First-principles data

Within DFT (PBEsol), CsBi2 in Fd-3m is found to have a unit cell volume (Z = 8) of 895.5 Å³ and a volume per atom of 37.31 Å³. BaPtTeS6 in P-31m, #162 was studied in DFT (PBEsol), where its unit cell volume equals 465.6 Å³ and its number of formula units Z equals 2.